* Si₂₀In₁₂Te₆₈ glass: r2SCAN+rVV10 (remark: a learned potential made the glass) mean Born charge of In 2.70 e, mean Born charge of Si 1.89 e, mean Born charge of Te -1.03 e
* Si₀.₆Al₀.₄O₁.₅₁₈N₀.₁₈₈ glass: r2SCAN+rVV10 (remark: a learned potential made the glass) mean Born charge of Al 2.72 e, mean Born charge of N -2.02 e, mean Born charge of O -1.71 e, mean Born charge of Si 3.16 e
* amorphous Zr95Ti5 oxide: r2SCAN+rVV10 (remark: a learned potential made the glass) mean Born charge of O -2.60 e, mean Born charge of Ti 4.78 e, mean Born charge of Zr 5.23 e
* amorphous Nb47Ti47Si6 oxide: r2SCAN+rVV10 (remark: a learned potential made the glass) mean Born charge of Nb 6.48 e, mean Born charge of O -2.58 e, mean Born charge of Si 4.24 e, mean Born charge of Ti 5.20 e
* Si₀.₆₉Ca₀.₃₁O₀.₆₇₆N₀.₆₇₆ glass: r2SCAN+rVV10 (remark: a learned potential made the glass) mean Born charge of Ca 2.40 e, mean Born charge of N -2.29 e, mean Born charge of O -1.97 e, mean Born charge of Si 3.09 e
* As₁₇Ge₁₀Se₇₃ glass: r2SCAN+rVV10 (remark: a learned potential made the glass) mean Born charge of As 1.71 e, mean Born charge of Ge 2.44 e, mean Born charge of Se -0.73 e
* 57.5Al₂O₃–25.2SiO₂–17.3ZrO₂ glass (mol%): r2SCAN+rVV10 (remark: a learned potential made the glass) mean Born charge of Al 2.81 e, mean Born charge of O -1.87 e, mean Born charge of Si 3.23 e, mean Born charge of Zr 4.46 e
* amorphous As33Sb26Se41: r2SCAN+rVV10 (remark: a learned potential made the glass) mean Born charge of As 0.25 e, mean Born charge of Sb 2.86 e, mean Born charge of Se -2.02 e
* 83SiO₂–17CaO glass (mol%): r2SCAN+rVV10 (remark: a learned potential made the glass) mean Born charge of Ca 2.32 e, mean Born charge of O -1.65 e, mean Born charge of Si 3.17 e
* amorphous Si94Sr6 oxynitride with 67% N: r2SCAN+rVV10 (remark: a learned potential made the glass) mean Born charge of N -2.29 e, mean Born charge of O -1.92 e, mean Born charge of Si 3.20 e, mean Born charge of Sr 2.53 e
* 49.1CaO–22.7Al₂O₃–28.2SiO₂ glass (mol%): r2SCAN+rVV10 (remark: a learned potential made the glass) mean Born charge of Al 2.59 e, mean Born charge of Ca 2.36 e, mean Born charge of O -1.84 e, mean Born charge of Si 2.98 e